We ran r2SCAN on LuAlCO (space group P63mc, No. 186) and found that its Vzz(Lu) is 8.24 ×10²¹ V/m², its asymmetry parameter of the electric field gradient at Lu is 0.00, its Lu quadrupolar coupling constant CQ (absolute value) is 695 MHz, its Lu NQR frequency ν_NQR (highest line) is 149 MHz, its Vzz(Al) is -0.091 ×10²¹ V/m² and its asymmetry parameter of the electric field gradient at Al is 0.00.
We ran r2SCAN on LuAgSe2 (space group P-3m1) and found that its Vzz(Se) is 1.30 ×10²¹ V/m² and its asymmetry parameter of the electric field gradient at Se is 0.00.
We ran r2SCAN on Ba2AgInO4 (space group P4/mmm) and found that its Vzz(Ag) is -24.0 ×10²¹ V/m², its asymmetry parameter of the electric field gradient at Ag is 0.00, its Vzz(Ba) is 11.9 ×10²¹ V/m², its asymmetry parameter of the electric field gradient at Ba is 0.00, its Ba quadrupolar coupling constant CQ (absolute value) is 67.9 MHz and its Ba NQR frequency ν_NQR (highest line) is 33.9 MHz.
We ran r²SCAN+U on Sr2CoMnO6 (space group I4/mmm, No. 139) and found that its Vzz(Sr) is -1.06 ×10²¹ V/m², its asymmetry parameter of the electric field gradient at Sr is 0.00, its Sr quadrupolar coupling constant CQ (absolute value) is 7.81 MHz, its Sr NQR frequency ν_NQR (highest line) is 1.30 MHz, its Vzz(Co) is 14.9 ×10²¹ V/m² and its asymmetry parameter of the electric field gradient at Co is 0.00.
We ran r2SCAN on Pd2PoO4 (space group I41/a, No. 88) and found that its Vzz(Po) is 16.7 ×10²¹ V/m², its asymmetry parameter of the electric field gradient at Po is 0.00, its Vzz(O) is -3.33 ×10²¹ V/m², its asymmetry parameter of the electric field gradient at O is 0.30, its O quadrupolar coupling constant CQ (absolute value) is 2.06 MHz and its O NQR frequency ν_NQR (highest line) is 0.609 MHz.
When BaZn2(SeO3)2Cl2 (space group R-3m, No. 166) is calculated with r2SCAN, the Vzz(Ba) is 5.80 ×10²¹ V/m², the asymmetry parameter of the electric field gradient at Ba is 0.00, the Ba quadrupolar coupling constant CQ (absolute value) is 33.1 MHz, the Ba NQR frequency ν_NQR (highest line) is 16.5 MHz, the Vzz(Zn) is -0.52 ×10²¹ V/m² and the asymmetry parameter of the electric field gradient at Zn is 0.00.
When Ti3Nb2Mo (space group P21/m, No. 11) is calculated with r2SCAN, the Vzz(Mo) is -2.61 ×10²¹ V/m², the asymmetry parameter of the electric field gradient at Mo is 0.90, the Mo quadrupolar coupling constant CQ (absolute value) is 1.39 MHz and the Mo NQR frequency ν_NQR (highest line) is 0.374 MHz.
When CsAgAl2Cl8 (space group P-3, No. 147) is calculated with r²SCAN+rVV10, the Vzz(Al) is 0.061 ×10²¹ V/m², the asymmetry parameter of the electric field gradient at Al is 0.00, the Al quadrupolar coupling constant CQ (absolute value) is 0.216 MHz and the Al NQR frequency ν_NQR (highest line) is 0.065 MHz.
When MgNb4Ru5 (space group P4/mmm, No. 123) is calculated with r2SCAN, the Vzz(Mg) is -0.27 ×10²¹ V/m², the asymmetry parameter of the electric field gradient at Mg is 0.00, the Mg quadrupolar coupling constant CQ (absolute value) is 1.30 MHz and the Mg NQR frequency ν_NQR (highest line) is 0.389 MHz.
We ran r2SCAN on cubic KCdF3 (space group Pm-3m) and found that its Vzz(K) is 0.00 ×10²¹ V/m², its Vzz(Cd) is 0.00 ×10²¹ V/m², its Vzz(F) is 7.36 ×10²¹ V/m² and its asymmetry parameter of the electric field gradient at F is 0.00.
When Y3Mg3IrPd2 (space group P-62m, No. 189) is calculated with r2SCAN, the Vzz(Y) is -0.52 ×10²¹ V/m², the asymmetry parameter of the electric field gradient at Y is 0.50, the Vzz(Mg) is 0.95 ×10²¹ V/m², the asymmetry parameter of the electric field gradient at Mg is 0.28, the Mg quadrupolar coupling constant CQ (absolute value) is 4.59 MHz and the Mg NQR frequency ν_NQR (highest line) is 1.36 MHz.
When ordered WSe1.5S0.5 (space group P-6m2, No. 187) is calculated with r²SCAN+rVV10, the Vzz(S) is -5.56 ×10²¹ V/m², the asymmetry parameter of the electric field gradient at S is 0.00, the S quadrupolar coupling constant CQ (absolute value) is 9.32 MHz and the S NQR frequency ν_NQR (highest line) is 4.66 MHz.
When BiPS4 (space group P21/c) is calculated with r²SCAN+rVV10, the Vzz(Bi) is -10.4 ×10²¹ V/m², the asymmetry parameter of the electric field gradient at Bi is 0.59, the Bi quadrupolar coupling constant CQ (absolute value) is 106 MHz, the Bi NQR frequency ν_NQR (highest line) is 17.1 MHz, the Vzz(P) is -1.45 ×10²¹ V/m² and the asymmetry parameter of the electric field gradient at P is 0.69.
When FrCeZnTe3 (space group Cmcm, No. 63) is calculated with r²SCAN+rVV10, the Vzz(Fr) is 7.70 ×10²¹ V/m², the asymmetry parameter of the electric field gradient at Fr is 0.62, the Vzz(Zn) is -3.26 ×10²¹ V/m², the asymmetry parameter of the electric field gradient at Zn is 0.30, the Zn quadrupolar coupling constant CQ (absolute value) is 9.61 MHz and the Zn NQR frequency ν_NQR (highest line) is 2.83 MHz.
When KHg2Np3Cl12 (space group C2/m) is calculated with r²SCAN+U, the Vzz(K) is -1.92 ×10²¹ V/m², the asymmetry parameter of the electric field gradient at K is 0.45, the K quadrupolar coupling constant CQ (absolute value) is 2.80 MHz and the K NQR frequency ν_NQR (highest line) is 1.45 MHz.
When Li3CuAt4 (space group I-42m, No. 121) is calculated with r²SCAN+rVV10, the Vzz(Cu) is 0.022 ×10²¹ V/m², the asymmetry parameter of the electric field gradient at Cu is 0.00, the Cu quadrupolar coupling constant CQ (absolute value) is 0.119 MHz, the Cu NQR frequency ν_NQR (highest line) is 0.059 MHz, the Vzz(At) is 28.5 ×10²¹ V/m² and the asymmetry parameter of the electric field gradient at At is 0.08.
We ran r²SCAN+rVV10 on Cs2CdBr3Cl (space group Immm, No. 71) and found that its Vzz(Cs) is -0.40 ×10²¹ V/m², its asymmetry parameter of the electric field gradient at Cs is 0.86, its Cs quadrupolar coupling constant CQ (absolute value) is 0.033 MHz, its Cs NQR frequency ν_NQR (highest line) is 0.007 MHz, its Vzz(Cd) is -3.41 ×10²¹ V/m² and its asymmetry parameter of the electric field gradient at Cd is 0.10.
We ran r²SCAN+rVV10 on RbAlP2S7 (space group C2, No. 5) and found that its Vzz(Rb) is 3.75 ×10²¹ V/m², its asymmetry parameter of the electric field gradient at Rb is 0.46, its Rb quadrupolar coupling constant CQ (absolute value) is 12.1 MHz, its Rb NQR frequency ν_NQR (highest line) is 6.25 MHz, its Vzz(Al) is -0.72 ×10²¹ V/m² and its asymmetry parameter of the electric field gradient at Al is 0.28.
When Sc4Pd3Sn (space group R-3m) is calculated with r2SCAN, the Vzz(Sn) is -2.74 ×10²¹ V/m² and the asymmetry parameter of the electric field gradient at Sn is 0.00.
We ran r2SCAN on FeRu6P4 (space group P-6m2) and found that its Vzz(Fe) is -4.14 ×10²¹ V/m² and its asymmetry parameter of the electric field gradient at Fe is 0.00.
When Tl2Cd2TeO6 (space group C2/m, No. 12) is calculated with r2SCAN, the Vzz(Tl) is -11.7 ×10²¹ V/m², the asymmetry parameter of the electric field gradient at Tl is 0.01, the Vzz(Cd) is 8.29 ×10²¹ V/m², the asymmetry parameter of the electric field gradient at Cd is 0.41, the Vzz(Te) is 3.83 ×10²¹ V/m² and the asymmetry parameter of the electric field gradient at Te is 0.74.
When ScIr2Sn2 (space group Pmmn, No. 59) is calculated with r2SCAN, the Vzz(Sc) is 3.16 ×10²¹ V/m², the asymmetry parameter of the electric field gradient at Sc is 0.60, the Sc quadrupolar coupling constant CQ (absolute value) is 16.8 MHz and the Sc NQR frequency ν_NQR (highest line) is 3.47 MHz.
When Rb8H3Cl4F (space group R-3m) is calculated with r²SCAN+rVV10, the Vzz(H) is -0.022 ×10²¹ V/m², the asymmetry parameter of the electric field gradient at H is 0.27, the H quadrupolar coupling constant CQ (absolute value) is 0.0015 MHz, the H NQR frequency ν_NQR (highest line) is 0.0013 MHz, the Vzz(F) is -0.24 ×10²¹ V/m² and the asymmetry parameter of the electric field gradient at F is 0.00.
When Tl2CoBr4 (space group P21/m, No. 11) is calculated with r²SCAN+U+rVV10, the Vzz(Co) is 1.11 ×10²¹ V/m², the asymmetry parameter of the electric field gradient at Co is 0.13, the Co quadrupolar coupling constant CQ (absolute value) is 11.2 MHz and the Co NQR frequency ν_NQR (highest line) is 2.41 MHz.